Calculated properties

Within r²SCAN, the La-Co-Zn compound LaCo2Zn (No. 160) is found to have a magnetization M of 0.73 μ_B/atom.
Sr2Y2O5 (strontium yttrium oxide) (No. 11) was studied in r²SCAN, where its magnetization M equals 0.00 μ_B/atom.
Pb2Sb2Te4S (No. 164) was studied in HSE06+D3, where its magnetization M equals 0.00 μ_B/atom.
Within r²SCAN, Nd2Hf2O7 pyrochlore (remark: 4f moments left out) is found to have a magnetization M of 0.00 μ_B/atom.
the La-Rh compound La4Rh (No. 141) was studied in r²SCAN, where its magnetization M equals 0.15 μ_B/atom.
Within r²SCAN, the La-Ni-Au compound La5Ni2Au (No. 140) is found to have a magnetization M of 0.16 μ_B/atom.
Within PBEsol, CaLaCo4As4 (calcium lanthanum cobalt arsenide) (No. 123) is found to have a magnetization M of 0.27 μ_B/atom.
Within r²SCAN, Sc4Co7Ge (scandium cobalt germanide) (No. 164) is found to have a magnetization M of 0.75 μ_B/atom.
Within r2SCAN+rVV10, Sr6PdSb2 (strontium palladium antimonide) (No. 189) is found to have a magnetization M of 0.08 μ_B/atom.
Within HSE06, FeSi (iron silicide) (No. 194) (started as NiAs type) (remark: doubtful) is found to have a magnetization M of 1.01 μ_B/atom. In the lab, FeSi (phase not stated) shows a saturation moment per atom of 0.1 μB (5 K, disordered alloy, per Fe atom, magnetisation measurements).
the Co-In-Sn compound Co3InSn2 (No. 191) was studied in r²SCAN, where its magnetization M equals 0.00 μ_B/atom.
Within r2SCAN+rVV10, AlNbMoO7 (aluminum niobium molybdenum oxide) (No. 8) is found to have a magnetization M of 0.00 μ_B/atom.
Within r²SCAN, the Zr-Rh-Bi compound ZrRhBi (No. 216) is found to have a magnetization M of 0.00 μ_B/atom.
Within r2SCAN+rVV10, BaCaNiGa (R3m) is found to have a magnetization M of 0.00 μ_B/atom.
Within r2SCAN+U, CaMn3V4O12 (calcium manganese vanadium oxide) (No. 12) is found to have a magnetization M of 0.95 μ_B/atom.
Within r²SCAN, MnIrGe (manganese iridium germanide) (No. 189) is found to have a magnetization M of 0.00 μ_B/atom.
Within r2SCAN+rVV10, the Mg-Cu-Sn compound MgCuSn (No. 187) is found to have a magnetization M of 0.00 μ_B/atom.
Within r²SCAN, MgSc4N3F (No. 156) (remark: the magnetic order is undecided) is found to have a magnetization M of 0.11 μ_B/atom.
Within r²SCAN, the Ti-Ta-Tl compound Ti2TaTl (No. 225) is found to have a magnetization M of 0.00 μ_B/atom.
Within r²SCAN, RbBaCrH6 (rubidium barium chromium hydride) (No. 216) is found to have a magnetization M of 0.00 μ_B/atom.
Within r2SCAN+U+rVV10, VF4 (Cmmm) is found to have a magnetization M of 0.20 μ_B/atom.
The (110) facet of VSnO4 (vanadium tin oxide) (No. 109) (13.9 Å film) was studied in r²SCAN, where its magnetization M equals 0.17 μ_B/atom.
Within r²SCAN, MgCdZnO3 (magnesium cadmium zinc oxide) (No. 4) is found to have a magnetization M of 0.00 μ_B/atom.
Zr4CrN5 (zirconium chromium nitride) (No. 166) was studied in PBEsol, where its magnetization M equals 0.20 μ_B/atom.
Rb3MnCl5 (I4/mcm) was studied in r²SCAN, where its magnetization M equals 0.56 μ_B/atom.
the Sr-Mg-In compound Sr2MgIn (No. 63) was studied in r²SCAN, where its magnetization M equals 0.14 μ_B/atom.
Within r²SCAN, the Sc-Mg-Hf-Fe compound ScMgHfFe (No. 99) is found to have a magnetization M of 0.24 μ_B/atom.
Mn4AgC2As (No. 187) was studied in HISS, where its magnetization M equals 1.99 μ_B/atom.
The (111) facet of Mn (No. 223) (6.6 Å film) was studied in PBEsol (remark: doubtful), where its magnetization M equals 0.74 μ_B/atom.
Within r²SCAN, the Fe-Pt-Ni compound Fe6PtNi (No. 123) (P4/mmm order with 33% unlike pairs) (remark: doubtful: it relaxed to a cell whose proportions differ from the given one's by over 8%) is found to have a magnetization M of 2.32 μ_B/atom.
the Fe-Co-Ni compound Fe4CoNi7 (No. 2) was studied in r²SCAN, where its magnetization M equals 1.54 μ_B/atom.
Within r2SCAN+rVV10, AlGeSe3 (No. 148) is found to have a magnetization M of 0.00 μ_B/atom.